First-principles data

Compound  Space group  Functional  Result
AuCuSn8  C222  PET-OMat-S (machine-learned potential)  unit cell volume (Z = 2) 511.3 Å³
Ba24CuMo7O48  P1  DFT (r2SCAN)  conventional cell volume (Z = 1) 1286 Å³
InV$_{3}$O$_{6}$  R3  DFT (r2SCAN)  cell volume (hexagonal axes, 30 atoms) 320.6 Å³
Pb2SnSTeSe  C2  HSE12  unit cell volume 356.8 Å³; number of formula units Z 2
C4H5BrN2O  P-1  r²SCAN+D4  cell volume 285.0 Å³; number of formula units Z 2; volume per atom 10.96 Å³
Ti$_{8}$Al$_{7}$ScN$_{16}$  P$\bar{1}$  DFT (r2SCAN)  unit cell volume 291.5 Å³; number of formula units Z 1
LuCCl  C2/m  DFT (r2SCAN)  unit cell volume 230.4 Å³; number of formula units Z 4
Ta3Se2  I4/mmm  r²SCAN+rVV10  conventional cell volume (10 atoms) 194.0 Å³
MoTa$_{2}$Ti$_{2}$  P$\bar{1}$  HSE12s  unit cell volume (Z = 1) 85.32 Å³
KCsSe  F$\bar{4}$3m  hybrid DFT (HSE06)  cell volume (12 atoms) 538.2 Å³
Al$_{5}$Ti$_{4}$Rh  P4/mmm  BEEF-vdW  unit cell volume (10 atoms) 157.6 Å³; volume per atom 15.76 Å³
Ni$_{3}$Pd$_{2}$GeSi$_{3}$  Amm2  PET-OMat-S (machine-learned potential)  cell volume (18 atoms) 237.8 Å³; volume per atom 13.21 Å³
Nb$_{9}$Y  P4/nmm  DFT-PBE  unit cell volume (20 atoms) 388.0 Å³; volume per atom 19.40 Å³
InHfSeS  R3m  DFT (r2SCAN)  unit-cell volume (hexagonal axes) 300.5 Å³; number of formula units Z 3; volume per atom 25.04 Å³
AgSeCl$_{5}$  C2/c  r²SCAN+rVV10  volume of the conventional unit cell (28 atoms) 740.3 Å³
Pt$_{9}$PdSc$_{2}$  P4/mmm  DFT (r2SCAN)  cell volume V (Z = 1) 186.8 Å³